antifluorite Mg2Ge (space group Fm-3m) by SevenNet-0 (machine-learned potential) -> unit cell volume (Z = 4) 264.3 Å³
NbSrO3 (space group R-3c) by DFT (PBEsol) -> unit cell volume (hexagonal axes, 30 atoms) 387.1 Å³
AlLi2Ge (space group F-43m) by DFT (PBE) -> unit-cell volume 263.0 Å³, number of atoms in the cell 16, volume per atom 16.44 Å³
Al2CaF8 (space group C2/m) by DFT (r2SCAN) -> cell volume 540.3 Å³, number of formula units Z 4, volume per atom 12.28 Å³